Crystal  Symmetry  Theory  Density [g/cm³]  Energy above competing phases [meV/atom]  Cohesive energy [eV/atom]  States at Fermi level [per eV per atom]
MnFeNi2Sb2  P-4m2, #115  r2SCAN+rVV10  7.80  56  4.19  0.45